When melt-quenched amorphous As50Te30Sb12Sn8 is calculated with r2SCAN+rVV10 (remark: a learned potential made the glass; this method failed its lab check; its conductivities tend to be low), the AF thermal conductivity at room temperature is 0.152 W/(m·K) and the D_th at room temperature is 0.114 mm²/s.

When amorphous Zr67Ge5Te28 oxide is calculated with r2SCAN+rVV10 (remark: a learned potential made the glass; this method failed its lab check; its conductivities tend to be low), the AF thermal conductivity at room temperature is 0.799 W/(m·K) and the D_th at room temperature is 0.347 mm²/s.

When amorphous Hf57Ta29Zr14 oxide is calculated with r2SCAN+rVV10 (remark: a learned potential made the glass; this method failed its lab check; its conductivities tend to be low), the AF thermal conductivity at room temperature is 0.776 W/(m·K) and the D_th at room temperature is 0.321 mm²/s.

When amorphous Hf76Ge24 oxide is calculated with r2SCAN+rVV10 (remark: a learned potential made the glass; this method failed its lab check; its conductivities tend to be low), the AF thermal conductivity at room temperature is 0.726 W/(m·K) and the D_th at room temperature is 0.303 mm²/s.

When melt-quenched amorphous Sb47Te38Ge15 is calculated with r2SCAN+rVV10 (remark: a learned potential made the glass; this method failed its lab check; its conductivities tend to be low), the AF thermal conductivity at room temperature is 0.162 W/(m·K) and the D_th at room temperature is 0.131 mm²/s.

We ran r2SCAN+rVV10 on melt-quenched amorphous Si0.88Zr0.12O2 (remark: a learned potential made the glass; this method failed its lab check; its conductivities tend to be low) and found that its AF thermal conductivity at room temperature is 0.818 W/(m·K) and its D_th at room temperature is 0.498 mm²/s.

We ran r2SCAN+rVV10 on melt-quenched amorphous C–H (70 at.% C and 30 at.% H, ρ = 2.425 g/cm³) (remark: a learned potential made the glass; the glass is under strong stress; this method failed its lab check; its conductivities tend to be low) and found that its AF thermal conductivity at room temperature is 1.64 W/(m·K) and its D_th at room temperature is 0.842 mm²/s.

When amorphous Ge14Te50Se36 is calculated with r2SCAN+rVV10 (remark: a learned potential made the glass; the alloy has partly unmixed; this method failed its lab check; its conductivities tend to be low), the AF thermal conductivity at room temperature is 0.129 W/(m·K) and the D_th at room temperature is 0.109 mm²/s.